DFT results

MACE-MPA-0 (machine-learned potential) predicts that PtIr2Cu3 (space group P-6m2, no. 187) (+1.5% biaxial strain in the (0001) plane) has a wavenumber of the lowest-lying optical phonon at the Brillouin zone centre (negative if imaginary) of 43.88 cm-1.

r²SCAN predicts that Ca3PdGa3 (space group C2/m, no. 12) has a (ρλ)_max (worst transport axis) of 44.2 ×10⁻¹⁶ Ω m².

r²SCAN gives Ca2Pd5Cu2Ag (space group P4/mbm, no. 127) a Ca 3d PDOS at E_F (states/eV/Ca atom) of 0.12, a Pd 4d PDOS at E_F (states/eV/Pd atom) of 0.16, a Cu 3d PDOS at E_F (states/eV/Cu atom) of 0.067 and an Ag 4d PDOS at E_F (states/eV/Ag atom) of 0.031.

r²SCAN gives RbK(OH)Cl (space group P2_1/m, no. 11) a 1s orbital population per H atom (occupied states) of 0.3, a centroid of the occupied H 1s PDOS (E_VBM = 0) of -3.77 eV, a 3p orbital population per Cl atom (occupied states) of 5.8 and a centroid of the occupied Cl 3p PDOS (E_VBM = 0) of -1.55 eV.

Boltzmann equation in r2SCAN+rVV10 gives Cd2PI (space group Pna2_1, no. 33) (temperature: 300) an average lattice thermal conductivity at 300 K (r2SCAN+rVV10) of 0.57 W/mK, a κ_lat along the lowest-conductivity axis (T = 300 K, BTE, r²SCAN) of 0.49 W/mK, a lattice thermal conductivity anisotropy ratio κ_max/κ_min at 300 K (BTE, r2SCAN) of 1.30, a mean phonon Γ/ω at 300 K (r2SCAN BTE) of 5.80 % and a Wigner coherence term as a fraction of the total lattice thermal conductivity at 300 K (r2SCAN, Boltzmann transport) of 24.00 %.

r2SCAN+U shifted to the HSE06 gap predicts that ZnCr2VO6 (space group P1, no. 1) has a theoretical absorption edge offset above E_g of 0.18 eV, a threshold energy for direct absorption of 10 per micrometer of 3.42 eV, an α at 589 nm (direct transitions only) of 0.00 per μm and a η_max of an ideal 0.5 μm thick solar cell (direct transitions only) of 8.9 %.

r²SCAN predicts that LiMgVO4 (space group Cmcm, no. 63) has a C11 of 223 GPa, a C12 of 50.7 GPa, a C13 of 37.9 GPa, a C22 of 202 GPa, a C23 of 75.4 GPa and a C33 of 189 GPa.

r²SCAN predicts that Hf vacancy in amorphous HfO2 (mean over sites) (remark: the same calculation in HSE06 failed its lab check; a learned potential made the glass) has a trap level E_t − E_v (−2/−3) of 1.53 eV, a trap level E_t − E_v (−3/−4) of 1.03 eV and a trap level E_t − E_v (−2/−4) of 1.28 eV.

r2SCAN+rVV10 with HSE06 band edges gives Zr on Y's site in BaYCuSe3 (space group Cmcm) (remark: further charges may be stable) a trap level E_t − E_v (+1/0) of 1.39 eV and a trap depth E_c − E_t (+1/0) of 0.39 eV.

r2SCANh predicts that La2SnO5 (space group Pnma, no. 62) has a volume per atom of 15.4 Å³/atom.

SG4 predicts that Ba7Sb3N2 (space group I4/mmm, no. 139) (at 1.5 GPa) has a volume per atom of 32.6 Å³/atom.

r²SCAN gives Rb3Y(BO3)2 (space group P-3m1, no. 164) a principal EFG component V_zz at the Y site of 2.70 ×10²¹ V/m², an electric field gradient asymmetry η at the yttrium nucleus of 0.00, a principal EFG component V_zz at the B site of 2.66 ×10²¹ V/m², an electric field gradient asymmetry η at the boron nucleus of 0.00, a magnitude of C_Q(B) of 2.61 MHz and a highest ν_NQR(B) of 1.31 MHz.

r2SCAN+rVV10 predicts that Na2ThSnTe4 (space group P2/m, no. 10) has an E_hull of 18 meV per atom, a crystal binding energy relative to isolated atoms of 3.83 eV atom⁻¹, a density of 5.74 g cm⁻³ and a formation energy per atom including spin-orbit coupling of -1.061 eV atom⁻¹.

r2SCAN+rVV10 with HSE06 band edges gives a GeTe(110) [Fm-3m]/CuInSe2(110) [I-42d] stack a valence band offset (film relative to the substrate) of 0.795 eV and a conduction band offset (film relative to the substrate) of 0.335 eV.

r2SCAN+U predicts that SrNiF6 (space group R-3m, no. 166) has an E_hull of 0.0 meV per atom and a density of 4.48 g cm⁻³.

r2SCAN with spin–orbit coupling gives Cu2InBS4 (space group I-4, no. 82) an a-axis electrical conductivity per relaxation time σ/τ of the undoped material at 900 K of 0.0010 ×10¹⁸ per Ω m s and an intrinsic c-axis conductivity normalised by the relaxation time τ at 900 K of 0.00090 ×10¹⁸ per Ω m s.